Calculations on Sr₄Se₃S in P4/mmm with r2SCAN and r2SCAN+rVV10 yield an electronic dielectric constant of 4.61, a vibrational part of the static dielectric constant of 5.76, a refr. index of 2.15, a Δn of 0.001, a sub-bandgap reflectance of 0.133 and an electronic part of the polarisability (α_el) of 30.9 Å³ per formula unit.